According to hybrid DFT (HSE06), Sc2BiS (space group R-3m) has a density of states within about 0.2 eV of the Fermi level of 0.403 states/eV per atom and a mean Fermi velocity of 5.520 10⁵ m/s.

According to DFT (r2SCAN), LiSrCl3 (space group R3c) has a density of 2.70 g/cm³ and a cohesive energy of 3.95 eV/atom.

At the r2SCAN+rVV10 level, ReCO4N3H6 (space group P-1) shows a field gradient Vzz (Re) of -6.98 ×10²¹ V/m², a field gradient's asymmetry (Re) of 0.87, a quadrupole coupling size (Re) of 327 MHz, a highest NQR line (Re) of 88.5 MHz, a field gradient Vzz (C) of 3.79 ×10²¹ V/m² and a field gradient's asymmetry (C) of 0.08.

At the hybrid DFT (HSE06) level, a nearest-neighbor Li_Al–Y_Al pair in w-AlN (remark: shallow levels aren't counted) shows a lowest stable charge of -2 e.

According to r2SCAN with spin–orbit coupling, electrons in MgSc2HfN4 (space group P2/m) (remark: The undoped crystal's own electrons and holes change the coefficient by 10 μV/K or more up to 10¹⁸ per cm³ at 300 K, up to 10¹⁹ at 600 K and up to 10²⁰ at 900 K, and the second set's often at heavier doping and lower temperature too. Those values hang on the gap, and on giving electrons and holes the same relaxation time. r2SCAN usually makes a gap too narrow. HSE06 gives these bands a gap of 0.72 eV) has a Seebeck coefficient at 900 K (doping 1e+18 per cm³) of -89 μV/K, a Seebeck coefficient at 900 K (doping 1e+19 per cm³) of -114 μV/K and a Seebeck coefficient at 900 K (doping 1e+20 per cm³) of -152 μV/K.

According to hybrid DFT (HSE06), Rb13Ag2P5 (space group P63/mmc) has a calculated least direct gap of 0.98 eV and a calculated band gap with spin-orbit coupling of 0.75 eV.

At the dielectric-dependent PBE0 level, the a-HfSiO4/GaN insulator-semiconductor interface (remark: a learned potential made the glass) shows a calculated insulator gap of 7.560 eV.

According to r2SCAN+rVV10 and r2SCAN, W2MoS6 (space group P3m1) has a hole Frohlich coupling of 0.006, a hole polaron binding of 0.27 meV and a hole polaron mass of 0.81 m_e.

At the r2SCAN+rVV10 level, Ca2Ge(001) covered by RuAl2(001) shows a work of separation of 1.82 J/m², a shortest distance across of 2.74 Å and an interface dipole of 1.88 eV.

At the AM05 level, MgHf2Pt2 (space group Immm) shows a density of states within about 0.2 eV of the Fermi level of 0.750 states/eV per atom.

According to r2SCAN+SOC, NaAcSbH (space group P-6m2) has a calculated smallest direct gap of 1.008 eV.

At the r2SCAN with spin–orbit coupling level, BiInS2 (space group R-3m) (remark: The undoped crystal's own electrons and holes change the coefficient by 10 μV/K or more up to 10²¹ per cm³ at 300 K, up to 10²¹ at 600 K and up to 10²¹ at 900 K, and the second set's often at heavier doping and lower temperature too. Those values, of which some even have their sign reversed, hang on the overlap, and on giving electrons and holes the same relaxation time. r2SCAN can close a real gap. HSE06 gives these bands no gap) shows a undoped Seebeck coefficient (a, 600 K) of -3 μV/K, a undoped Seebeck coefficient (a, 900 K) of -4 μV/K, a undoped Seebeck coefficient (c, 300 K) of -8 μV/K, a undoped Seebeck coefficient (c, 600 K) of -31 μV/K and a undoped Seebeck coefficient (c, 900 K) of -71 μV/K.

According to r2SCAN+rVV10, LiPaICl4 (space group C2/m) has an energy above hull of 67 meV/atom, a cohesive energy of 4.15 eV/atom, a density of 4.08 g/cm³ and a formation energy with spin-orbit coupling of -1.971 eV/atom.

According to DFT (r2SCAN), SrAu (space group Cmcm) has a plasma frequency of 4.45 eV, a rms Fermi velocity of 5.85 ×10⁵ m/s, a resistivity times mean free path of 16.3 ×10⁻¹⁶ Ω m², a lowest plasma frequency of 3.77 eV, a highest plasma frequency of 5.41 eV and a resistivity times mean free path along best axis of 12.0 ×10⁻¹⁶ Ω m².

At the DFT (r2SCAN) level, ScNbH4 (space group P4/mmm) shows a states at the Fermi level of 0.27 per eV per atom.

At the DFT (r2SCAN) level, Sc8CSe3S3 (space group R-3m) shows a reflectance (450 nm) of 21 %, a reflectance (550 nm) of 36 %, a reflectance (633 nm) of 46 % and a reflectance (650 nm) of 48 %.